Simulation summary

Hg2SeTe [Amm2, no. 38] by MS2 → cell volume 213.7 Å³, number of formula units Z 2
InGaAl2N4 [P3m1, no. 156] by DFT (PBEsol) → cell volume 190.0 Å³, number of atoms in the cell 16
MgCdHgSe3 [P3m1] by revPBE → cell volume (6 atoms) 180.3 Å³
Ta3Ru [P4/mmm, no. 123] by DFT (PBEsol) → cell volume 66.08 Å³, number of formula units Z 1, volume per atom 16.52 Å³
AgMn2AsTe4 [I-42m, no. 121] by r2SCAN meta-GGA (remark: not the ground state) → cell volume 522.1 Å³, number of formula units Z 2
Sr3GeS4 [Cm, no. 8] by r²SCAN+rVV10 → cell volume (16 atoms) 421.3 Å³
InTiTaO6 [P42nm, no. 102] by r2SCAN meta-GGA → cell volume 209.2 Å³, number of formula units Z 2, volume per atom 11.62 Å³
LaAuAl6 [P4/mmm, no. 123] by DFT (PBEsol) → cell volume (8 atoms) 158.4 Å³
BaNb2O6 [C2/m, no. 12] by r2SCAN meta-GGA → cell volume 282.4 Å³, number of atoms in the cell 18, volume per atom 15.69 Å³
Ta3Rh [Cmcm, no. 63] by r²SCAN+SOC → cell volume (16 atoms) 267.9 Å³
CoNi3 [R-3m] by r2SCAN meta-GGA → cell volume (hexagonal axes) 126.6 Å³, number of atoms in the cell 12
Tl4O4Cl2IBr [Fmm2, no. 42] by DFT-LDA → cell volume 1058 Å³, number of atoms in the cell 48
Ba2NiRuO6 [Fm-3m] by r²SCAN+U → cell volume 516.8 Å³, number of atoms in the cell 40
RuAgZn2 [P4/mmm, no. 123] by HSE06 hybrid DFT → cell volume (4 atoms) 57.35 Å³, volume per atom 14.34 Å³
YB2C2 [I4/mcm, no. 140] by PET-OMAD-S (machine-learned potential) → cell volume (20 atoms) 199.3 Å³
Al2LaZn3 [P6/mmm, no. 191] by DFT (PBEsol) → cell volume 109.1 Å³, number of formula units Z 1
NiPdP4 [P21/c, no. 14] by r²SCAN+rVV10 → cell volume (Z = 2) 174.1 Å³
Ta3NbV2N6 [P3, no. 143] by DFT-LDA → cell volume 124.8 Å³, number of formula units Z 1
topaz-OH (Al2SiO4(OH)2) [Pnma, no. 62] by DFT (PBE) → cell volume (44 atoms) 369.2 Å³
CsN3 [R-3m, no. 166] by mBEEF → cell volume (hexagonal axes) 338.2 Å³, number of atoms in the cell 12
YSi2 [Fddd] by HSE06 hybrid DFT → cell volume 456.9 Å³, number of formula units Z 8, volume per atom 19.04 Å³
NiPd2CuSn4 [C2/m, no. 12] by DFT (PBEsol) → cell volume (Z = 2) 297.6 Å³
NiZr2O5 [P-1, no. 2] by r²SCAN+U → cell volume 716.8 Å³, number of atoms in the cell 64
Hf2Si2SO7 [Cm, no. 8] by SCAN → cell volume 290.8 Å³, number of atoms in the cell 24